Computed values

When HgNiPaSe3 (P-1, No. 2) is calculated with r²SCAN+rVV10, the largest spin moment within a sphere is 0.75 μB.